Simulation summary

- Au2SnBi (P-6m2): r2SCAN average band velocity magnitude at EF 8.517 10⁵ m/s, total energy with respect to the Cm structure 17.57 meV/atom